PET-OMat-S (machine-learned potential) predicts that cubic ZrPdAuTl (space group F-43m, no. 216) has a cell volume per atom of 19.5 Å3/atom.
r2SCAN+rVV10 predicts that C2H8NCl (space group P21/m) has an elastic modulus c$_{46}$ of 0.5 GPa.
r2SCAN+rVV10 predicts that triclinic HgSe$_{6}$S$_{2}$ (space group P1, no. 1) (no spin) has a formation energy from the elements of 0.06 eV per atom.
DFT (r2SCAN) gives tetragonal La$_{2}$Rh$_{4}$SnP$_{3}$ (space group P-4m2, no. 115) a number of 5d electrons per lanthanum atom in filled states of 2.2, a centroid of the occupied La 5d PDOS (E$_{F}$ = 0) of -2.90 eV, a number of 4f electrons per lanthanum atom in filled states of 0.2, a centroid of the occupied La 4f PDOS (E$_{F}$ = 0) of -2.15 eV, a number of 4d electrons per rhodium atom in filled states of 8.3 and a centroid of the occupied Rh 4d PDOS (E$_{F}$ = 0) of -3.00 eV.
DFT (r2SCAN) gives monoclinic Na$_{2}$AgF$_{6}$ (space group P2$_{1}$/c, no. 14) an E above hull of 4 meV atom⁻¹, a cohesive energy of 3.06 eV per atom and a density of 3.51 g cm⁻³.
r2SCAN+rVV10 gives tetragonal CuMnIn$_{2}$Se$_{4}$ (space group I-42m, no. 121) an abs(C$_{Q}$) for Mn of 19.1 MHz, a highest Mn NQR frequency of 5.73 MHz, an electric field gradient V$_{zz}$ at In of -1.37 ×10²¹ V/m², an EFG asymmetry parameter η at the In site of 0.00, an abs(C$_{Q}$) for In of 25.6 MHz and a highest In NQR frequency of 4.26 MHz.
hybrid DFT (HSE06) predicts that triclinic ordered Si$_{0.5}$Ge$_{0.5}$O$_{2}$ (space group P1, no. 1) (at 4 GPa) has a lattice parameter along the a axis of 4.778 Å, a unit-cell parameter b of 7.245 Å, a unit-cell parameter c of 7.281 Å, a density of 3.759 g cm⁻³, a mean nearest-neighbour distance of 1.645 Å and a shortest Ge nearest-neighbour distance of 1.722 Å.
hybrid DFT (HSE06) predicts that tetragonal Nb$_{2}$RuPdSn$_{2}$ (space group I-42d, no. 122) has a calculated minimum vertical gap between the valence and conduction bands of 1.23 eV, a calculated band gap with SOC of 0.97 eV and a calculated minimum direct band gap with spin-orbit coupling of 1.21 eV.
DFT (r2SCAN) predicts that NaAg2Cd4 (space group I4/mmm) has a cell volume per atom of 21.2 Å3/atom.
r2SCAN+rVV10 gives monoclinic MnPS$_{3}$(001) covered by cubic Co$_{2}$MnSi(111) a closest atomic contact across the interface of 2.09 Å and an interfacial dipole energy of -1.07 eV.
r2SCAN+rVV10 gives cubic LiBr(100) covered by hexagonal ZnO(11-20) a work of separation per unit area of 1.22 J/m², a closest atomic contact across the interface of 1.90 Å and an interfacial dipole energy of 0.06 eV.
DFT (r2SCAN) gives PdV2S4 (space group P-1) a magnetic moment per atom of 0.00 μB per atom.
DFT (r2SCAN) predicts that monoclinic Ba$_{2}$Ca(BO$_{3}$)$_{2}$ (space group C2/m, no. 12) (at 600 K) has a phonon thermal conductivity in the a direction inside one 100 nm grain of 1.6 W m-1 K-1, a b-axis lattice thermal conductivity of a single 100 nm grain of 1.3 W m-1 K-1 and a single-grain lattice thermal conductivity κ$_{l}$ (c axis, 100 nm grain) of 1.0 W m-1 K-1.
PET-OMAD-S (machine-learned potential) gives monoclinic Mg$_{3}$ZnS$_{2}$Se$_{2}$ (space group C2, no. 5) a formation energy referenced to the I-42d phases of Mg$_{2}$SSe and Zn$_{2}$SSe of 8.616 meV atom⁻¹.
hybrid DFT (HSE06) predicts that a substitutional aluminum impurity at the tin site in monoclinic Cd$_{2}$Sn$_{2}$AsP$_{3}$ (space group C2, no. 5) has an acceptor ionization energy (-1/0) of 0.02 eV and a (-1/0) level's depth below the conduction band minimum of 0.94 eV.
DFT (r2SCAN) gives CaPt6Al12 (space group R-3m) a reflectance at 450 nm of 55 %, a reflectance at 550 nm of 55 %, a reflectance at 633 nm of 54 % and a reflectance at 650 nm of 54 %.
r2SCAN+rVV10 predicts that trigonal GeSiTe$_{3}$ (space group P-31m, no. 162) has an ω$_{p}$,a of 2.93 eV, a b-axis plasma frequency of 2.93 eV, a plasma frequency along the c axis of 2.28 eV and a maximum directional plasma frequency ω$_{p}$,max of 2.93 eV.
DFT (r2SCAN) gives hexagonal Mg$_{3}$La (space group P6$_{3}$/mmc, no. 194) a density of 3.186 g cm⁻³, a mean nearest-neighbour distance of 3.280 Å, a lattice parameter along the a axis of 6.964 Å, a unit-cell parameter c of 5.257 Å and a mean distance d$_{avg}$ of the 12 nearest atoms from the La site of 3.427 Å.
r2SCAN shifted to the HSE06 gap with spin–orbit coupling predicts that tetragonal CsAuC$_{2}$ (space group P4/mmm, no. 123) has a refractive index n (λ → ∞) of 1.96, a high-frequency relative permittivity of 3.83, a n(589 nm) of 2.11, a static electronic birefringence of 0.663, a Δn at 589 nm of 0.929 and an optical absorption edge at 1 μm⁻¹ (direct transitions only) of 2.63 eV.
PBE0 gives a substitutional carbon impurity at the nitrogen site neighboring a substitutional carbon impurity at the nitrogen site in c-BN a binding energy E$_{b}$ for (C$_{N}$-C$_{N}$)$^{+1}$ from C$_{N}^{0}$ + C$_{N}^{+1}$ (isolated defects minus complex) of 1.07 eV, a binding energy E$_{b}$ for (C$_{N}$-C$_{N}$)$^{0}$ from C$_{N}^{0}$ + C$_{N}^{0}$ (isolated defects minus complex) of 1.30 eV, a binding energy E$_{b}$ for (C$_{N}$-C$_{N}$)$^{-1}$ from C$_{N}^{-1}$ + C$_{N}^{0}$ (isolated defects minus complex) of 0.63 eV and a binding energy E$_{b}$ for (C$_{N}$-C$_{N}$)$^{-2}$ from C$_{N}^{-1}$ + C$_{N}^{-1}$ (isolated defects minus complex) of -0.83 eV.
DFT (r2SCAN) gives orthorhombic AuHfN (space group Pmmn, no. 59) an ε′(633 nm) of -0.52 and an imaginary part of the relative permittivity at 633 nm of 5.6.
r2SCAN+rVV10 predicts that rhombohedral Ni(ClO$_{4}$)$_{2}$ (space group R-3, no. 148) has a depth of the opposite-spin VBM below the overall VBM of 0.12 eV and a fully spin-polarised energy range at the bottom of the conduction band of 2.62 eV.
r2SCAN+rVV10 predicts that monoclinic La$_{4}$N$_{2}$Se$_{3}$ (space group C2/c, no. 15) has an E above hull of 0.0 meV atom⁻¹, a cohesive energy of 6.00 eV per atom and a density of 6.01 g cm⁻³.
HISS gives tetragonal La$_{2}$O$_{2}$Te (space group I4/mmm, no. 139) (on the r2SCAN structure) a calculated minimum vertical gap between the valence and conduction bands of 3.36 eV.